crystal	space group	case	theory	specific surface energy [J/m^2]
Be1 Cu2 I4	I-42m, no. 121	(110) face	r2SCAN+rVV10	0.3
Sc5As4Te	Immm	(010) surface	r²SCAN	0.6